Calculated properties

Crystal	Space group	Theory	Result
Tl5Cl3Br2	C2/m, No. 12	PET-OMat-S (machine-learned potential)	volume of the unit cell (20 atoms) 733.3 Å³
BaCu3O4	Cmmm, No. 65	GGA-PBEsol	volume of the unit cell 235.3 Å³; number of atoms in the cell 16; volume per atom 14.71 Å³